Within r2SCAN+rVV10, HfMoCo2Si2 [Pmn21, No. 31] is found to have a ρ_calc of 9.47 g/cm³, a formation energy ΔE_cp relative to the most competing phases of -9 meV/atom, a cohesive energy per atom of 6.03 eV/atom and a total density of states (TDOS) at E_F of 0.40 per eV per atom. amorphous La60Al21Hf19 oxide was studied in r2SCAN+rVV10 (remark: a learned potential made the glass), where its volumetric mass density equals 6.325 g/cm³, its Young's modulus E equals 93.116 GPa, its average coordination number of the cations equals 6.150, its bond length averaged over all bonds equals 2.314 angstrom and its formation energy E_f equals -3.634 eV/atom. Within DFT-r2SCAN, YTiSbO6 [P312] is found to have a ρ_calc of 5.23 g/cm³, a formation energy ΔE_cp relative to the most competing phases of 20 meV/atom and a cohesive energy per atom of 6.00 eV/atom. Ni3InSn [R-3m, No. 166] was studied in DFT-r2SCAN, where its ρ_calc equals 8.89 g/cm³, its formation energy ΔE_cp relative to the most competing phases equals 8 meV/atom, its cohesive energy per atom equals 4.11 eV/atom and its total density of states (TDOS) at E_F equals 0.43 per eV per atom. YAgS2 [P3m1, No. 156] was studied in DFT-r2SCAN, where its ρ_calc equals 4.63 g/cm³, its formation energy ΔE_cp relative to the most competing phases equals 9 meV/atom and its cohesive energy per atom equals 4.78 eV/atom. Within r2SCAN+rVV10, KLa4Ti12Bi18 [C2/m, No. 12] is found to have a ρ_calc of 9.03 g/cm³, a formation energy ΔE_cp relative to the most competing phases of 5 meV/atom, a cohesive energy per atom of 4.05 eV/atom and a total density of states (TDOS) at E_F of 0.50 per eV per atom. TiCoNi2Sb4 [P3m1] was studied in r2SCAN+rVV10, where its ρ_calc equals 7.87 g/cm³, its formation energy ΔE_cp relative to the most competing phases equals 153 meV/atom, its cohesive energy per atom equals 4.11 eV/atom and its total density of states (TDOS) at E_F equals 0.63 per eV per atom. Within r2SCAN+rVV10, Li3BaP2 [C2/m] is found to have a ρ_calc of 3.13 g/cm³, a formation energy ΔE_cp relative to the most competing phases of 5 meV/atom and a cohesive energy per atom of 3.33 eV/atom.